Calculated properties

## TaON (Pbca), gap: HSE06
r2SCAN with the gap of HSE06, with independent particles results
thickness for an optical density of 3 at 193 nm: 56 nm
film's refractive index n at 193 nm: 2.04
film's extinction coefficient k at 193 nm: 1.88